DFT results

Formula	Symmetry	Case	Functional	Work function [eV]
CuSi₆₄	R3̄m	(101̄1) surface plane, outermost layer 8 Si, subsurface 8 Si, 8 Si, 8 Si and Cu	r2SCAN	4.68
TaWTe₄	Cm	(401) surface plane, outermost layer Te (out of TaTe), subsurface W (out of WTe) and Te	r2SCAN+rVV10	5.02